Simulation summary

Ca2Al3O6F (P-1, #2)
functional: DFT-r2SCAN
mean atomic volume: 12.5 A^3/atom

ordered Ge0.875Si0.125 (R3m, #160)
functional: r2SCANh+SOC
mean atomic volume: 22.3 A^3/atom

Co4P4Se3S (R3)
functional: PET-OMat-S (machine-learned potential)
mean atomic volume: 14.3 A^3/atom

HfNbSi2CGe3 (Cm)
functional: r2SCAN+SOC
mean atomic volume: 16.9 A^3/atom